| compound | space group | system | theory | result |
|---|---|---|---|---|
| CdHg3STe3 | Amm2 | - | r2SCAN meta-GGA | longest distance from S to its first shell of neighbours 2.640 Å |
| KSbS₂ | C2/c, no. 15 | uniaxial strain ε = +0.75% along [010] | r2SCAN meta-GGA | longest distance from S to its first shell of neighbours 2.773 Å; mean transverse strain -0.177 % |